First-principles data

r2SCAN+rVV10 predicts that ScTl2SbTe4 (P2/m) has an average volume per atom of 32.4 Å³ per atom.

r2SCAN+rVV10 predicts that C24H28O11S2 (C2) has a hole effective mass along the b axis of 26 m₀ and an effective mass of holes in a direction inclined at 11° to [101] of 31 m₀.

r²SCAN predicts that intermetallic ScMgPdSn (F-43m) has an interband ε2 at 3 eV of 16 and an interband ε2 at 5 eV of 11.

r2SCAN+rVV10 predicts that AgHg2PaI6 (silver mercury protactinium iodide) (P-3m1) has a centroid of the occupied Pa 5f PDOS (E_VBM = 0) of -1.25 eV, an I 5p electron count per atom (filled states) of 5.1 and a centroid of the occupied I 5p PDOS (E_VBM = 0) of -1.91 eV.

r²SCAN predicts that a (0 0 1)-oriented surface of ScCoSr2AsO3 (P4/nmm) (outermost layer O, subsurface Sr) has an O surface-atom displacement along the outward normal, referenced to the slab center of -0.01 Å.

r2SCAN+rVV10 predicts that Ba2SiSe3S (P2_1/m) has a crystal density of 4.63 g/cm^3, a formation energy with respect to competing phases of 27 meV atom⁻¹ and a cohesive energy (E_coh) of 4.67 eV atom⁻¹.

r2SCAN+rVV10 predicts that InSb2Se3S3 (P-3m1) has a formation enthalpy of -0.28 eV atom⁻¹.

r²SCAN predicts that intermetallic TaPd2Zn (P4/mmm) has a bulk modulus of 189 GPa.

r2SCAN+rVV10 predicts that trigonal BaMg2Bi2(10-11) grown on hexagonal MoTe2(0001), lattice match 2 has a work of separation (WoS) of 0.390 J/m^2, a minimum distance across the interface d_min of 2.98 Å and a dipole-induced potential shift at the interface of -0.396 eV.

r²SCAN predicts that NiAgSn6 (R-3) has a Drude plasma energy ħΩ_p of 5.40 eV, a √⟨v_F²⟩ of 7.99 ×10⁵ m/s, an electrical resistivity times electron MFP of 14.6 ×10⁻¹⁶ Ω m², a smallest principal plasma frequency of 5.12 eV, a max. plasma freq. of 5.92 eV and a product of bulk resistivity and mean free path (ρ0λ) along the optimal axis of 12.1 ×10⁻¹⁶ Ω m².

r2SCAN with HSE06 band edges predicts that Ni on Mg's site in columbite-type MgV2O6 (Pbcn) (in the growth that favours it most) (remark: further charges may be stable) has a defect formation energy at the valence band maximum (q = +2) of -1.67 eV, a defect formation energy at the valence band maximum (q = +1) of -0.86 eV and a defect formation energy at the valence band maximum (q = 0) of 0.10 eV.

r²SCAN predicts that a (1 0 0)-oriented surface of orthorhombic scandium molybdate (outermost layer O, subsurface O and MoO, from the bulk band edges) has a surface EA of 4.52 eV.

r²SCAN gives Mn2TeSe2 (Immm) a DOS at EF of 0.39 per eV per atom.

r²SCAN gives intermetallic Ta2Cr3Ga (R-3m) a lightness in the CIE L*a*b* color space of 82, a colour parameter a* of -2, a b* value of 2 and a C* (CIELAB color) of 3.

r2SCAN shifted to the HSE06 gap gives La2BiF11 (lanthanum bismuth fluoride) (Ibam) a static index of refraction (electronic only) of 1.54, an ε∞ of 2.36, a real refractive index (589 nm) of 1.56, a static electronic birefringence of 0.069, a Δn at 589 nm of 0.072 and an Abbe no. of 31.

r2SCAN+rVV10 gives Ge_Si (6-fold site) in Fe3Al2Si3 (iron aluminum silicide) (P-1) (site fraction 1/12) (remark: doubtful: it includes the strain energy of another functional's geometry) a substitution energy E_sub of 0.60 eV.

r²SCAN predicts that a (2 1 1)-oriented surface of intermetallic Th2Au (I4/mcm) (outermost layer Au, subsurface Th) has an Au surface-atom displacement along the outward normal, referenced to the slab center of -0.15 Å.

rev-vdW-DF2 predicts that K2Zr3Te4 (R3m) has an E_exf of 31.1 meV/Å².

r2SCAN+rVV10 and r2SCAN gives In2Te2S (Imm2) a maximum TSM electromechanical coupling k² of 9.7 %, a largest effective transverse piezoelectric coefficient of a clamped film of 0.28 C m⁻² and a largest energy harvesting figure of merit e31,f²/ε of 0.8 GPa.

r²SCAN gives intermetallic PdPtCuIn (I-4m2) a 400–700 nm absorption cross section per volume of a sphere in water in the small-particle limit of 21 μm²/μm³ and a 700–1350 nm absorption cross section per volume of a sphere in water in the small-particle limit of 5.4 μm²/μm³.

HSE06 + SOC predicts that the ZnSeTe (Te content 62.5%)/ZnMgSe (Zn content 43.75%) heterojunction grown on InP(001) has a conduction band step from ZnSe0.375Te0.625 to Zn0.4375Mg0.5625Se of -0.120 eV, a valence band step from Zn0.4375Mg0.5625Se to ZnSe0.375Te0.625 of 1.107 eV, a calculated Eg(ZnSe0.375Te0.625) of 1.857 eV and a calculated Eg(Zn0.4375Mg0.5625Se) of 2.843 eV.

GGA-PBEsol predicts that Ag2AlGaS4 (silver aluminum gallium sulfide) (P222_1) (m/n superlattice, m = 2, n = 2) has a directionally averaged hole effective mass (harmonic mean) of 0.513 m₀.

r²SCAN predicts that MgSO4·H2O (C2/c) has a stiffness coefficient c11 of 144 GPa, a stiffness coefficient c12 of 65.5 GPa, a stiffness coefficient c13 of 31.2 GPa, a stiffness coefficient c22 of 89.1 GPa, a stiffness coefficient c23 of 26.8 GPa and a stiffness coefficient c33 of 83.8 GPa.

HSE predicts that Zn2Ag10AsP (I4/mmm) has a formation enthalpy of 0.07 eV atom⁻¹.

r2SCAN+rVV10, against HSE06's band edges gives Ta_Te in In2TeSe4 (I4/m) a defect donor level below the conduction band edge of 0.81 eV, an EA − EV of 1.99 eV and a deepest defect level measured from the nearest band edge of 0.91 eV.

r²SCAN gives intermetallic Y3Ni2IrIn3 (P-62m) a nearest-neighbour Ni–In distance of 2.76 Å, a nearest-neighbour Ir–In distance of 2.77 Å and a nearest-neighbour Y–Ir distance of 2.98 Å.

r²SCAN predicts that FeP4 (C2221) (at 300 K) has a lattice thermal conductivity (κl) along [100] of 40 W m-1 K-1, a lattice thermal conductivity along the b axis of 35 W m-1 K-1 and a κL,c of 31 W m-1 K-1.

r2SCAN+rVV10 predicts that HgCdSe2 (mercury cadmium selenide) (Pmn2_1) has a G-modulus of 13.5 GPa, an elastic modulus of 37.3 GPa, a Poisson ratio of 0.38, a crystal density of 6.81 g/cm^3, a bulk modulus of 53.6 GPa and a universal elastic anisotropy (AU) of 1.5.

r2SCAN+rVV10 predicts that NaLiHgBr4 (sodium lithium mercury bromide) (Imma) has an effective electron mass in the a direction of 0.27 m₀, an electron effective mass along c of 0.30 m₀ and an electron m* (∥ b) of 0.32 m₀.

r2SCAN+U gives MnSr2TeO6 (P2_1/c) a stiffness coefficient c11 of 223 GPa, a stiffness coefficient c12 of 88.9 GPa, a stiffness coefficient c13 of 108 GPa, a stiffness coefficient c22 of 210 GPa, a stiffness coefficient c23 of 87.1 GPa and a stiffness coefficient c33 of 210 GPa.

r²SCAN predicts that intermetallic Ca3Ga2Sn4 (C2/m) has a G-modulus of 18.1 GPa, an elastic modulus of 47.8 GPa, a Poisson ratio of 0.32, a crystal density of 5.02 g/cm^3, a bulk modulus of 42.4 GPa and a universal elastic anisotropy (AU) of 1.2.

HSE predicts that Al2BiSb (aluminum bismuth antimonide) (I-42d) has a calculated direct band gap of 1.27 eV, a calculated fundamental gap including spin–orbit effects of 0.85 eV and a calculated lowest direct bandgap including spin-orbit interaction of 0.85 eV.